Simulation summary

We ran r2SCAN on the 237Np Mössbauer spectrum of Rb2NpCl8 in C2/m and found that its Np isomer shift δ (vs. NpAl2) is -5 mm/s.
When recoil-free γ-ray resonance absorption by neptunium-237 in NpHS in #187 is calculated with r2SCAN, the Np isomer shift δ (vs. NpAl2) is 23 mm/s.
We ran r2SCAN on the 237Np Mössbauer spectrum of BaMnNpO5 in C2/c and found that its Np isomer shift δ (vs. NpAl2) is -58 mm/s.
We ran r2SCAN on the 237Np Mössbauer spectrum of LiTlNpBr5 in C2/c and found that its Np isomer shift δ (vs. NpAl2) is 29 mm/s.
When recoil-free γ-ray resonance absorption by neptunium-237 in NpAm2O6 in #164 is calculated with r2SCAN, the Np isomer shift δ (vs. NpAl2) is -13 mm/s.
We ran r2SCAN on recoil-free γ-ray resonance absorption by neptunium-237 in NpAl2 in #227 and found that its Np isomer shift δ (vs. NpAl2) is 1 mm/s.
When recoil-free γ-ray resonance absorption by neptunium-237 in Fr2NpF6 in #164 is calculated with r2SCAN, the Np isomer shift δ (vs. NpAl2) is -7 mm/s.
We ran r²SCAN+rVV10 on recoil-free γ-ray resonance absorption by neptunium-237 in NpSe3 in #11 and found that its Np isomer shift δ (vs. NpAl2) is 5 mm/s.
When recoil-free γ-ray resonance absorption by neptunium-237 in NpCuPO in #129 is calculated with r2SCAN, the Np isomer shift δ (vs. NpAl2) is 5 mm/s.
When recoil-free γ-ray resonance absorption by neptunium-237 in Cs2Np2SnSe6 in #12 is calculated with r²SCAN+rVV10, the Np isomer shift δ (vs. NpAl2) is 0.00 mm/s.
We ran r2SCAN on recoil-free γ-ray resonance absorption by neptunium-237 in Cs2NpO2F4 in #12 and found that its Np isomer shift δ (vs. NpAl2) is -53 mm/s.